DFT results

monoclinic Ta5Pt [#12], biaxial ε_∥ = +0.75%, (100) plane
functional: r2SCAN
lowest optical phonon frequency at Γ (imaginary shown as negative): 97.78 cm⁻¹

C14H14AgN5O3 [P2/c]
functional: r2SCAN+rVV10
remark: elastically unstable
single-crystal elastic constant C44: -0.6 GPa
single-crystal elastic constant C55: 3.8 GPa
single-crystal elastic constant C66: 6.0 GPa
single-crystal elastic constant C15: -1.3 GPa
single-crystal elastic constant C25: -2.2 GPa
single-crystal elastic constant C35: 1.7 GPa

hexagonal La2Zn6Ge3 [#189]
functional: r2SCAN
mean Bader effective charge Q_B of La: 1.44 e
mean Bader effective charge Q_B of Zn: 0.03 e
mean Bader effective charge Q_B of Ge: -1.01 e

monoclinic Ca3Zn2Ge4 [#12], (010) slab, thickness t = 6.3 Å
functional: r2SCAN
E_surf: 0.93 J m⁻²

orthorhombic Ca3Pd2Al2 [#57]
functional: r2SCAN
principal EFG component V_zz at the Pd site: 10.1 ×10²¹ V/m²
electric field gradient asymmetry η at the palladium nucleus: 0.91
magnitude of the Pd quadrupole coupling constant: 161 MHz
highest ν_NQR(Pd): 43.2 MHz

Nb2VTe4 [C2/m]
functional: r2SCAN
Nb 4d orbital occupancy per atom: 4.3
E_F-referenced center of mass of the occupied Nb 4d partial DOS: -2.34 eV
V 3d orbital occupancy per atom: 3.9
E_F-referenced center of mass of the occupied V 3d partial DOS: -1.63 eV
Te 5s orbital occupancy per atom: 1.7
E_F-referenced center of mass of the occupied Te 5s partial DOS: -11.76 eV

monoclinic Ba3Zn2P4 [#12], calculated at 600 K
functional: r2SCAN+rVV10
κ_L,a: 1.1 W/m·K
phonon thermal conductivity along b: 1.4 W/m·K
LTC along the c-axis: 1.0 W/m·K

melt-quenched amorphous In–Ge–Se (10 at.% In, 38 at.% Ge and 52 at.% Se)
functional: r2SCAN+rVV10
remark: a learned potential made the glass
mean Born charge of Ge: 2.17 e
mean Born charge of In: 3.02 e
mean Born charge of Se: -2.16 e

tetragonal Ba4Co2S4I5 [#87]
functional: r2SCAN+rVV10
spin contribution to the total magnetic moment with SOC: 1.00 μB per formula unit

orthorhombic SrSn [#63]
functional: r2SCAN
reflection dip wavelength λ_dip: 510 nm
minimum reflectance of the dip: 42 %

LiTbSe2 [R-3m], Tb vacancy
functional: HSE06
remark: further charges may be stable; 4f levels left out
E(+/-) - E_VBM: 0.74 eV
E_CBM - E(+/-): 1.57 eV
E(-/3-) - E_VBM: 0.82 eV
E_CBM - E(-/3-): 1.48 eV

monoclinic BaZnB2O5 [#5], calculated at 300 K
functional: r2SCAN
phonon frequency below which 50% of the heat is carried for a grain size of 100 nm: 50 cm⁻¹
phonon frequency below which 90% of the heat is carried for a grain size of 100 nm: 127 cm⁻¹

Sr2V3O9 [P21/c]
functional: r2SCAN+U
remark: has imaginary modes
min. phonon freq. (imag. as negative): -19 cm⁻¹
largest phonon frequency in the Brillouin zone: 978 cm⁻¹

RbK2As [Fm-3m]
functional: r2SCAN+rVV10
theoretical minimum direct energy gap: 1.36 eV

hexagonal ScZnGa [#194]
functional: r2SCAN
shortest Zn–Ga distance: 2.47 angstrom
shortest Sc–Zn distance: 2.96 angstrom

orthorhombic GaTaO4 [#65], +3% uniaxial strain parallel to [100]
functional: PET-MAD-S 1.6 (machine-learned potential)
average lattice thermal conductivity at 300 K: 14.66 W/m·K
direction-averaged lattice contribution to the thermal conductivity at 300 K with every element isotopically pure: 14.69 W/m·K

trigonal RbTlS [#156], (11-20) slab, thickness t = 6.4 Å
functional: r2SCAN
surface electron affinity: 2.15 eV

PbFCl-type YOCl
functional: r2SCAN
E_above_hull: 17 meV atom⁻¹
crystal binding energy relative to isolated atoms: 6.18 eV/atom
mass per unit volume: 4.59 g/cm³

trigonal Ag3Al5 [#156], Zn-on-Ag substitution (site 2 of 6), dopant: Zn, 16.7%
functional: r2SCAN+SOC
electronic DOS in a window of about ±0.4 eV centered on the Fermi energy: 0.336 states/eV per atom

monoclinic ScIn3S6 [#11], calculated at 300 K
functional: r2SCAN
phonon frequency below which 50% of the heat is carried for a grain size of 100 nm: 47 cm⁻¹
phonon frequency below which 90% of the heat is carried for a grain size of 100 nm: 149 cm⁻¹

TaPd12Sn3 [P4/mmm]
functional: r2SCAN
unscreened intraband plasma energy: 2.20 eV
minimum Drude plasma frequency over polarization directions: 1.12 eV
quasi-static Q_LSPR (−ε_1/ε_2) at 633 nm: 0.13
solar absorptance at zero transmittance: 37 %
daylight transmittance of a 10 nm film: 15 %
spectral width of the hyperbolic regime: 0.00 eV

triclinic CoNi2Sb8 [#2]
functional: BEEF-vdW
electronic DOS in a window of about ±0.4 eV centered on the Fermi energy: 0.520 states/eV per atom

trigonal NaTb(SO4)2·H2O [#152]
functional: r2SCAN
remark: has imaginary modes
min. phonon freq. (imag. as negative): -145 cm⁻¹
largest phonon frequency in the Brillouin zone: 3805 cm⁻¹
ω_LO,max at Γ: 3805 cm⁻¹

tetragonal PdCrSbO6 [#102], calculated at 600 K
functional: r2SCAN+U
grain-interior phonon thermal conductivity parallel to a at 100 nm grain size: 7.7 W/m·K
intragrain lattice thermal conductivity along b for a grain size of 100 nm: 7.7 W/m·K
lattice thermal conductivity κ_L of an individual 100 nm crystallite along the c axis: 10 W/m·K